Computed values

| Formula | Symmetry | Case | Method | Remark | Result |
|---|---|---|---|---|---|
| trigonal Ag₁₈RuN₆Se₅O₁₈ | P3, No. 143 | - | r2SCAN meta-GGA | - | average volume per atom 14.9 Å^3/atom |
| M'-LuTaO₄ | P2/c, No. 13 | Lu-on-Ta antisite (Lu(Ta)) | r2SCAN with HSE06 band edges | further charges may be stable | unpaired-spin count for q = 0 2; unpaired-spin count for q = -1 1; unpaired-spin count for q = -2 0.00 |